| Formula | Space group | System | Functional | Remark | Result |
|---|---|---|---|---|---|
| SrN2I2 | C2/m | - | r²SCAN+rVV10 | - | electron effective mass perpendicular to the bc plane 0.51 m_e; electron effective mass m_e* along the b direction 0.75 m_e; electron m* (∥ c) 4.2 m_e |
| NbW8 | I4/mmm | (110) surface plane | r²SCAN | - | specific surface energy 3.36 J m⁻² |
| ScRhAg2 | I4/mmm | - | r²SCAN | - | N(E) within ~0.2 eV of E_F 0.356 states/eV per atom; Fermi velocity averaged over the Fermi surface 5.398 10⁵ m/s; intraband plasma frequency ω_p (isotropic average) 4.364 eV; ω_p (basal plane) 3.913 eV; bare c-axis plasma frequency ω_p,c 5.150 eV; direction-averaged resistivity scaling figure of merit (ρ_0λ) 15.74 10⁻¹⁶ Ω m² |
| Li6Mg3CrGe2O12 | P1 | - | r²SCAN+U | - | volumetric mass density 3.21 g cm⁻³; energy above the convex hull of competing phases 26 meV per atom |
| BaGeAs2O8 | C2/m | (001) biaxial strain, ε = -0.5% | GGA-PBEsol | - | elastic strain energy 0.389 meV per atom; mean biaxial stress (tension positive) -0.899 GPa |
| ordered Hf0.875Zr0.125O2 | P1 | oxygen vacancy diffusion, ion charge: -2, path: the easiest | r²SCAN on a learned potential's paths | - | migration barrier 0.66 eV |
| Ba3LaInS6 | R-3c | - | r²SCAN+rVV10 | - | conduction-band density-of-states effective mass 0.50 m_e; effective conduction band density of states (300 K) 8.9e+18 cm^-3; energy separation to the next conduction band 0.19 eV; hole effective mass 2.1 m_e; m_dh* 5.7 m_e; effective density of states in the valence band at 300 K 3.4e+20 cm^-3 |
| LaInHgS3 | Cmcm | +1% axial strain along [100] at fixed cross-section | GGA-PBEsol | - | theoretical bandgap 0.64 eV |
| Ca3NbN3 | Cmcm | - | r²SCAN | - | rms vibrational amplitude of N in the a direction at 298 K 0.083 angstrom; N rms displacement from equilibrium along b, ⟨u_b²⟩^(1/2), at 298 K 0.092 angstrom; rms displacement of N along c at 298 K 0.099 angstrom |
| MgRh4Zn8 | I4/mmm | - | r²SCAN | - | real part ε_1 of the complex permittivity for 633 nm light -4.3; imaginary relative permittivity (2nk) at 633 nm 8.5 |
| LaCu8Zn4 | I4/mmm | - | r²SCAN | - | formation energy -0.11 eV per atom |
| amorphous Sb34Ge24As11Te31 | - | - | r²SCAN+rVV10 | a learned potential made the glass | gravimetric density 5.725 g cm⁻³; Young's modulus 31.224 GPa; mean coordination number 3.060; average bond length 2.736 angstrom; formation energy relative to the pure elements 0.085 eV per atom |
| MgSc5N6 | C2/m | - | r²SCAN | - | bulk modulus B_0 198 GPa |
| Cs2NaCrO4 | P21 | - | r²SCAN+U shifted to the HSE06 gap | - | theoretical onset energy in excess of the band gap E_g 0.10 eV; absorption threshold for vertical transitions at α = 10 μm⁻¹ 2.52 eV; direct optical absorption coefficient α at λ = 589 nm 0.00 per μm; ideal solar conversion efficiency of a 0.5 micron thick PV cell without phonon-assisted absorption 3.6 % |
| NaLi4NBr2 | R-3m | - | r²SCAN | - | lowest q = 0 optical phonon frequency ν_opt (minus sign if imaginary) 71.36 cm^-1; mean high-frequency relative permittivity 3.558; long-wavelength refractive index n_∞ averaged over polarisation directions 1.886; Δn (n_e − n_o) 0.001 |
| Cu3Sb0.625As0.375S4 | I-42m | configurationally random alloy | HSE | - | theoretical minimum direct band gap 0.57 eV; theoretical E_g bowing factor 0.08 eV |
| Ti4Cr2InGe | P-4m2 | - | r²SCAN | - | largest atomic magnetic moment 3.23 Bohr magnetons; magnetisation μ_0M 0.08 T; magnitude of the spin polarization at the Fermi level 80 % |
| Rb4PdO4 | C2/m | - | r²SCAN | - | electronic density of states at the Fermi level N(E_F) 0.28 per eV per atom |
| GdRuO4 | P-1 | - | r²SCAN | - | rms vibrational amplitude of O in the a direction at 298 K 0.079 angstrom; O rms displacement from equilibrium along b, ⟨u_b²⟩^(1/2), at 298 K 0.078 angstrom; rms displacement of O along c at 298 K 0.086 angstrom |
| C10H9BrClNO2 | P21 | - | r²SCAN+rVV10 | - | 44 component of the elastic stiffness tensor in Voigt notation 7.2 GPa; 55 component of the elastic stiffness tensor in Voigt notation 11.6 GPa; 66 component of the elastic stiffness tensor in Voigt notation 6.8 GPa; 15 component of the elastic stiffness tensor in Voigt notation 1.3 GPa; 25 component of the elastic stiffness tensor in Voigt notation 2.0 GPa; 35 component of the elastic stiffness tensor in Voigt notation -6.6 GPa |
| La6P2NTe3 | C2/m | - | r²SCAN+rVV10 | - | bare plasma frequency ω_pl 2.98 eV; Fermi-surface rms average of v_F 4.55 ×10⁵ m/s; figure of merit ρ_0λ 26.2 ×10⁻¹⁶ Ω m²; smallest principal plasma frequency 2.02 eV; Drude plasma energy (maximum over directions) 3.36 eV; ρλ product along the best axis 20.6 ×10⁻¹⁶ Ω m² |
| HgCd4Se5 | R3m | - | r²SCAN+rVV10 | - | upper limit of the phonon spectrum 203 cm^-1; highest zone-centre LO frequency 202 cm^-1; mean phonon frequency 119 cm^-1; Debye temperature from the first moment of the phonon density of states 228 K; maximum phonon gap width Δω_max 0 cm^-1; vibrational energy at 0 K 22.1 meV per atom |
| Rb2MgZnF6 | Fm-3m | - | r²SCAN shifted to the HSE06 gap | - | absorption threshold for vertical transitions at α = 10 μm⁻¹ 9.27 eV; direct optical absorption coefficient α at λ = 589 nm 0.00 per μm; ideal solar conversion efficiency of a 0.5 micron thick PV cell without phonon-assisted absorption 0.0 % |
| NiTa4S8 | P-3m1 | - | r²SCAN+rVV10 | - | size of the spin moment per nickel atom with spin-orbit interaction included 0.89 Bohr magnetons |
| Bi3AlO6 | Cmc21 | (130) surface plane, top layer O, then Bi | r²SCAN | - | change in distance of the outermost O atoms from the slab midplane on relaxation 0.17 angstrom |
| IrPt4 | I4/m | - | r²SCAN | - | CIELAB lightness L* 90; CIE 1976 a* coordinate 0.00; color parameter b* 2; colour coordinate C* (CIELAB) 2 |
| Na2TlHgF8 | P-1 | - | r²SCAN | - | magnetic moment per atom 0.00 μB per atom |
| Im-3m Na(110) on Pbcn CaB2O4(001) | - | - | r²SCAN+rVV10 with HSE06 band edges | this method failed a lab check: a barrier's change between two metals on one substrate | electron Schottky barrier 1.65 eV; hole Schottky barrier 5.57 eV |
| Y9C4OI8 | Pmmn | - | r²SCAN+rVV10 | - | Y 4d contribution to N(E_F) in states per eV per Y atom 0.51; C 2p contribution to N(E_F) in states per eV per C atom 0.030; O 2p contribution to N(E_F) in states per eV per O atom 0.032; I 5p contribution to N(E_F) in states per eV per I atom 0.022 |
| antifluorite Na2Se | Fm-3m | interstitial hydrogen (H_i) | r²SCAN+rVV10 with HSE06 band edges | - | (1+/0) donor level above the valence band 1.68 eV; (1+/0) donor level below the conduction band 1.36 eV |
| TaMo2B4 | Immm | - | r²SCAN | - | Fermi-level DOS including spin-orbit effects 0.33 per eV per atom |
| UTa2OS6Cl6 | P-1 | - | r²SCAN+rVV10 | - | magnetisation μ_0M 0.058 T |